With DFT-r2SCAN, we obtain for monoclinic ZrTi2Pd8 [C2/m] a mean atoms-in-molecules (AIM) basin volume for Zr of 12.6 Å3, a mean atoms-in-molecules (AIM) basin volume for Ti of 9.5 Å3 and a mean atoms-in-molecules (AIM) basin volume for Pd of 17.3 Å3.

With r2SCAN+rVV10 with HSE06 band edges, we obtain for an As2Te3(001)/SrF2(111) heterostructure a valence band discontinuity ΔE_v (positive if higher in As2Te3) of 4.68 eV and a conduction band discontinuity ΔE_c (positive if higher in As2Te3) of -3.72 eV.

With r2SCAN shifted to the HSE06 gap, we obtain for tetragonal GdCu2O4 [I4_1/a] a calculated energy difference ΔE (absorption onset minus band gap) of 0.05 eV, a direct-transition absorption onset at α = 10 × 10⁴ cm⁻¹ of 1.94 eV, a direct optical absorption coefficient α at λ = 589 nm of 15 per μm and a maximum theoretical PV efficiency for a 0.5-micrometer-thick absorber (direct absorption only) of 21.4 %.

With DFT-r2SCAN, we obtain for hexagonal Sr5In5Si [P-6m2] an unscreened plasma energy of the conduction electrons of 2.18 eV, a lowest unscreened intraband plasma energy over electric-field directions of 1.73 eV, a lowest plasmon energy of 10.75 eV, a localised surface plasmon Q factor (−ε_1/ε_2) for 633 nm light of 0.15, a solar absorptance of an opaque sample of 43 % and a light transmittance τ_v of a 10 nm layer of 25 %.

Calculations on La2MnCrO6 [P21/c] with r2SCAN+U yield a mean local plus induced spin moment per Mn atom of 4 μ_B and a mean local plus induced spin moment per Cr atom of 3 μ_B.

With r2SCAN+rVV10 with HSE06 band edges, we obtain for F-43m LiZnP(110) on F-43m BeSe(110) a valence band discontinuity ΔE_v (positive if higher in LiZnP) of 0.879 eV and a conduction band discontinuity ΔE_c (positive if higher in LiZnP) of -0.605 eV.

With r2SCAN+U, we obtain for orthorhombic CuPdRh2O6 [Cmmm] a Cu-site V_zz of -14.3 ×10²¹ V/m², an EFG asymmetry (Cu) of 0.02, a magnitude of C_Q(Cu) of 76.2 MHz, a maximum copper nuclear quadrupole resonance (NQR) frequency of 38.1 MHz, a Rh-site V_zz of 11.8 ×10²¹ V/m² and an EFG asymmetry (Rh) of 0.06.

Calculations on ML PtS2 supported on Sb(0001) with r2SCAN+rVV10 yield an unrelaxed W_sep of 0.263 J/m^2, an interlayer distance of 3.284 Å, a contact work function of 4.131 eV and a vacuum level shift on adding the 2D layer of 0.608 eV.

Calculations on a-Al26.7Si14.4O38.9N20 with a learned potential yield a mass per unit volume of 2.878 g/cm^3, a number density (ρ_N) of 85.468 atoms/nm³ and a cation coordination number (average) of 4.199.

With DFT-PBEsol, we obtain for LaAs2O4I [P4/mmm] a heat of formation of -1.7 eV per atom.

With r2SCAN+U, we obtain for InRhTiO5 [Pna21] a magnetic moment of 0.0 μB per atom.

With DFT-r2SCAN, we obtain for tetragonal Pb3Ti2O7 [I4/mmm] an oxygen 2p occupation number per atom of 4.9 and a band center ε_2p − E_VBM of occupied O states of -2.67 eV.